LaPtCuAl5 (Imm2) by r2SCAN → ħω_p 4.43 eV, Fermi velocity v_F (rms) 6.62 ×10⁵ m/s, resistivity–mean free path product (ρλ) 17.4 ×10⁻¹⁶ Ω m², lowest Drude plasma frequency 4.09 eV, highest plasma frequency ω_p in any direction 4.83 eV, ρλ product along the best axis 14.8 ×10⁻¹⁶ Ω m²
PmRhTeO6 (P-31c) by r2SCAN shifted to the HSE06 gap → refractive index for 589 nm light polarised normal to the c axis 2.16, refractive index at 589 nm for light polarized along c 2.01
Rb2Mo(IO3)6 (R-3) by r2SCAN → mean local plus induced spin moment per Mo atom 2 μB
NaSmS2 (R-3m) by r2SCAN shifted to the HSE06 gap (remark: 4f levels left out) → optical absorption edge at 1 μm⁻¹ (direct transitions only) 3.85 eV, theoretical energy difference ΔE (absorption onset minus band gap) 0.74 eV, optical absorption edge at 10 μm⁻¹ (direct transitions only) 3.89 eV, direct contribution to the absorption coefficient at 589 nm 0.00 per μm, photovoltaic efficiency limit of a 0.5 μm film from direct optical transitions 0.1 %
BaIrP (P213) by HSE06+SOC → intrinsic electrical conductivity divided by the relaxation time at 300 K 110 ×10¹⁸ per Ω m s, intrinsic electrical conductivity divided by the relaxation time at 600 K 110 ×10¹⁸ per Ω m s, intrinsic electrical conductivity divided by the relaxation time at 900 K 110 ×10¹⁸ per Ω m s
Y2MgC (P63/mmc) by r2SCAN → mean Bader charge on yttrium atoms 1.54 e, mean Bader charge on magnesium atoms -0.73 e, mean Bader charge on carbon atoms -2.34 e
HfTi2Si2 (P4/mbm), (101) surface, 10.5 Å film by r2SCAN → γ_surf 2.45 J m-2
KAuCdS2 (P2/c), +0.5% axial strain in the [100] direction by PET-OMat-S+D3(BJ) (machine-learned potential) → energy relative to the unstrained structure 0.046 meV per atom, stress along the uniaxial loading direction (positive for tension) 0.116 GPa
half-Heusler YNiBi (F-43m), at 4 GPa by r2SCAN → V/N 21.4 A^3/atom
Zn2SiO4 (I-42d), fluorine interstitial (F_i) by the study of a defect (r2SCAN, against HSE06's band edges, with one trapped carrier's self-interaction removed) → defect formation energy for a midgap Fermi level, minimized over the allowed atomic chemical potentials 1.58 eV, formation energy of the interstitial with the Fermi level at midgap, referenced to the pure element -1.19 eV
Y2PdCuAl4 (Amm2) by r2SCAN → small-sphere absorption in water over the 400–700 nm range 15 μm²/μm³, small-sphere absorption in water over the 700–1350 nm range 4.0 μm²/μm³
double perovskite LiLa2NbO6, -1.2% (001) biaxial strain by HSE06 → maximum distance from La to its first-shell neighbors 2.868 Å, perpendicular strain ε_⊥ along the (001) normal 1.244 %
hexagonal Na3Sb (10-10)/monoclinic Y2SiO5 (11-1) heterointerface by r2SCAN+rVV10 with HSE06 band edges → band offset VBM(film) − VBM(substrate) 4.10 eV, band offset CBM(film) − CBM(substrate) -1.57 eV
4H SiC (10-10) covered by cubic TiN (100) by r2SCAN+rVV10 with HSE06 band edges (remark: this method failed a lab check: a barrier's change between two metals on one substrate) → Schottky barrier Φ_n 1.69 eV, Schottky barrier Φ_p 1.45 eV
Ni2VAl (P4/mmm) by r2SCAN → closest Ni–Al contact distance 2.46 Å, closest Ni–V contact distance 2.57 Å
Pd3Pt3CoAl2 (Cm) by PBEsol+DMFT → largest lasting magnetic moment of any d shell in the paramagnetic regime 1.888 μB, maximum instantaneous local moment of a d shell 1.996 μB
Rh3Pd2B2 (C2/m) by r2SCAN → net magnetization 0.06 μ_B/atom
Mo4V5CrCo2 (C2/m) by r2SCAN → density of electronic states g(E) within roughly 0.4 eV on either side of the Fermi level 1.256 states/eV per atom, G_VRH 78.14 GPa, Young's modulus (Voigt–Reuss–Hill average) 211.8 GPa, Poisson's ratio ν_H in the Hill approximation 0.355, aggregate compressional wave velocity V_P 6.437 km/s, transverse sound velocity v_t of the polycrystalline aggregate 3.050 km/s
Ca3Mg2Ga (Cmmm) by r2SCAN (remark: metallic, and in good metals electrons carry most of the heat) → B/G 1.72, speed of sound (longitudinal) 4.84 km/s, shear wave velocity 2.77 km/s, Debye velocity 3.08 km/s, Debye temperature (Θ_D) 300 K, minimal lattice thermal conductivity (k_min) 0.62 W/m-K
Mo3Ru5 (P-6m2) by AM05 → density of electronic states g(E) within roughly 0.4 eV on either side of the Fermi level 0.960 states/eV per atom
BaMg6Al2 (P4/mmm) by r2SCAN → mean Bader charge on barium atoms 1.14 e, mean Bader charge on magnesium atoms 0.56 e, mean Bader charge on aluminum atoms -2.25 e
Ba2Zn3SnGe4 (P-4m2) by r2SCAN → density of states at the Fermi energy 0.20 per eV per atom
BaWO3(SeO3) (P21/c) by r2SCAN → EFG tensor eigenvalue V_zz for Ba 5.26 ×10²¹ V/m², η of the EFG at Ba 0.67, absolute value of the nuclear quadrupole coupling constant of barium 30.0 MHz, highest-frequency Ba NQR line 16.1 MHz, EFG tensor eigenvalue V_zz for W 18.3 ×10²¹ V/m², η of the EFG at W 0.31
Hg2ZnS3 (Cmc21), Hg on Zn's site by the study of a defect in DD-RSH-CAM (with r2SCAN's lattice and size correction) → depth of the defect donor level below the conduction band edge (DD-RSH-CAM functional) 1.41 eV, min(E_T − E_V, E_C − E_T) for the deepest defect level in DD-RSH-CAM 0.20 eV
VTl2F4 (I4/mmm), +1.6% (001) biaxial strain by PET-OMat-S (machine-learned potential) → wavenumber of the lowest-lying optical phonon at the Brillouin zone centre (negative if imaginary) 28.64 cm^-1
1T-SnSe2 (P-3m1) by r2SCAN and r2SCAN+rVV10 → ε_∞ 9.21, ionic permittivity 7.38, real part of the refractive index 3.03, birefringence Δn 0.414, normal-incidence reflectivity from ε_∞ 0.254, α_el 13.8 Å³ per formula unit; vs measured: electronic permittivity 9.4 (along c, infrared reflectivity), refractive index 2.88 (at 589 nm, least principal value), size of the birefringence 0.38 (CdI2 type, single crystal, at 1000 nm)
ordered SrBr1.6Cl0.4 (P4/n) by r2SCAN+rVV10 → dE_g/dP -70.7 meV/GPa, theoretical band-gap deformation potential dE_g/d ln V 2.15 eV, B 30.4 GPa
TiSiC2 (P63mc) by PBEsol → wavenumber of the lowest-lying optical phonon at the Brillouin zone centre (negative if imaginary) 103.0 cm^-1
ordered K1.5Na0.5ThO3 (C2/c), substitutional nitrogen impurity at the oxygen site (N_O), 8f position, fractional coordinates 0.15, 0.27, 0.65, synthesis conditions most favouring the defect by r2SCAN with HSE06 band edges → defect formation energy ΔH_D,q (q = 0, E_F = E_V) 2.10 eV, defect formation energy ΔH_D,q (q = -1, E_F = E_V) 4.66 eV
BiAl2Se4 (P4/nnc), electrons by HSE06+SOC → thermopower at 900 K for a doping level of 1e+18 cm⁻³ -708 μV K⁻¹, thermopower at 900 K for a doping level of 1e+19 cm⁻³ -510 μV K⁻¹, thermopower at 900 K for a doping level of 1e+20 cm⁻³ -310 μV K⁻¹, thermopower at 900 K for a doping level of 1e+21 cm⁻³ -97 μV K⁻¹
Er3Ru4Si12 (Cmce) by r2SCAN → elastic constant C11 319 GPa, elastic constant C12 90.3 GPa, elastic constant C13 89.9 GPa, elastic constant C22 312 GPa, elastic constant C23 66.6 GPa, elastic constant C33 313 GPa
YLiO2 (P63/mmc) by TPSS → m_e* 0.51 m0